First-principles data

Compound, Space group, Functional, Remark, Result, measured
ScHf3Ir2, Pmc21, r²SCAN, -, energy above hull 0.0 meV/atom; cohesive energy 7.07 eV/atom; states at Fermi level 0.77 per eV per atom; unenhanced Sommerfeld coefficient 10.92 mJ/(mol K²); density 13.38 g/cm³; formation energy with spin-orbit coupling -0.853 eV/atom, -
Y5Pd4Ge6, Immm, r²SCAN, -, energy above hull 0.0 meV/atom; cohesive energy 5.02 eV/atom; states at Fermi level 0.25 per eV per atom; unenhanced Sommerfeld coefficient 8.8 mJ/(mol K²); density 7.34 g/cm³, -
CoAsP, Pmn21, r²SCAN, -, energy above hull 55 meV/atom; cohesive energy 4.02 eV/atom; states at Fermi level 0.27 per eV per atom; unenhanced Sommerfeld coefficient 1.89 mJ/(mol K²); density 6.45 g/cm³, -
Ca4Cu5Sn3, Cm, r²SCAN, -, energy above hull 80 meV/atom; cohesive energy 3.49 eV/atom; states at Fermi level 0.30 per eV per atom; unenhanced Sommerfeld coefficient 8.4 mJ/(mol K²); density 5.41 g/cm³; formation energy with spin-orbit coupling -0.362 eV/atom, -
Y5Ga2Sn2, Cmce, r²SCAN, -, energy above hull 55 meV/atom; cohesive energy 4.42 eV/atom; states at Fermi level 0.49 per eV per atom; unenhanced Sommerfeld coefficient 10.44 mJ/(mol K²); density 5.64 g/cm³; formation energy with spin-orbit coupling -0.773 eV/atom, -
ScAg2Au8, C2/m, r²SCAN, -, energy above hull 14 meV/atom; cohesive energy 3.66 eV/atom; states at Fermi level 0.28 per eV per atom; unenhanced Sommerfeld coefficient 7.3 mJ/(mol K²); density 15.74 g/cm³; formation energy with spin-orbit coupling -0.290 eV/atom, -
CdPa4O10, I4/m, r²SCAN, -, energy above hull 36 meV/atom; cohesive energy 7.22 eV/atom; states at Fermi level 0.36 per eV per atom; unenhanced Sommerfeld coefficient 12.8 mJ/(mol K²); density 9.98 g/cm³; formation energy with spin-orbit coupling -3.578 eV/atom, -
TaV2Au2, I4/mmm, r²SCAN, -, energy above hull 24 meV/atom; cohesive energy 4.96 eV/atom; states at Fermi level 0.57 per eV per atom; unenhanced Sommerfeld coefficient 6.70 mJ/(mol K²); density 13.84 g/cm³; formation energy with spin-orbit coupling -0.151 eV/atom, -
VMn2Pd6, Fmmm, r²SCAN, -, energy above hull 27 meV/atom; cohesive energy 4.35 eV/atom; states at Fermi level 0.35 per eV per atom; unenhanced Sommerfeld coefficient 7.47 mJ/(mol K²); density 10.03 g/cm³, -
Zr2Co15Ni2, R-3m, r²SCAN, -, energy above hull 55 meV/atom; cohesive energy 4.89 eV/atom; states at Fermi level 0.78 per eV per atom; unenhanced Sommerfeld coefficient 35.0 mJ/(mol K²); density 8.58 g/cm³, -
Hf3Ga2Al2, Immm, r²SCAN, -, energy above hull 92 meV/atom; cohesive energy 5.04 eV/atom; states at Fermi level 0.28 per eV per atom; unenhanced Sommerfeld coefficient 4.69 mJ/(mol K²); density 9.66 g/cm³; formation energy with spin-orbit coupling -0.474 eV/atom, -
ZrNbCu, P4/nmm, r²SCAN, -, energy above hull 34 meV/atom; cohesive energy 5.41 eV/atom; states at Fermi level 0.84 per eV per atom; unenhanced Sommerfeld coefficient 5.91 mJ/(mol K²); density 7.83 g/cm³, -
La8Ge5Si, I-4, r²SCAN, -, energy above hull 0.0 meV/atom; cohesive energy 4.90 eV/atom; states at Fermi level 0.02 per eV per atom; unenhanced Sommerfeld coefficient 0.7 mJ/(mol K²); density 6.03 g/cm³, -
TiTe2, P63mc, r2SCAN+rVV10, -, energy above hull 7 meV/atom; cohesive energy 4.13 eV/atom; states at Fermi level 0.45 per eV per atom; unenhanced Sommerfeld coefficient 3.18 mJ/(mol K²); density 6.03 g/cm³; formation energy with spin-orbit coupling -0.821 eV/atom, "TiTe2 (CdI2 type, P-3m1): density = 6.26 g/cm³ (X-ray diffraction); TiTe2 (P-3m1): cohesive energy = 3.84 eV per atom (heats of formation), formation enthalpy = -50.9 kcal/mol"
Nb3Te2Se4, P3m1, r2SCAN+rVV10, -, energy above hull 47 meV/atom; cohesive energy 4.84 eV/atom; states at Fermi level 0.45 per eV per atom; unenhanced Sommerfeld coefficient 9.54 mJ/(mol K²); density 6.30 g/cm³; formation energy with spin-orbit coupling -0.820 eV/atom, -
NdRhSn, P-62m, r²SCAN, 4f levels left out, energy above hull 0.0 meV/atom; states at Fermi level 0.79 per eV per atom; unenhanced Sommerfeld coefficient 5.58 mJ/(mol K²); density 9.11 g/cm³; formation energy with spin-orbit coupling -0.908 eV/atom, -